Computed values

1. tetragonal CaMnAlIn2 in P4/mmm, no. 123: PBEsol (remark: not the ground state; doubtful) theoretical density 5.179 g/cm³, mean nearest-neighbour (NN) spacing 2.590 Å, lattice parameter a 4.935 Å, c-axis lattice parameter 4.630 Å, average distance from the Ca site to its 12 nearest neighbors 3.419 Å